First-principles data

[r2SCAN+rVV10 shifted to the HSE06 gap] gallium diiodide (GaI2) [No. 161]: onset of direct absorption at 1 per μm = 3.11 eV, calculated onset above band gap = 0.18 eV, onset of direct absorption at 10 per μm = 3.46 eV, direct absorption at 589 nm = 0.00 per μm, efficiency of an ideal solar cell 0.5 μm thick by direct absorption = 3.2 %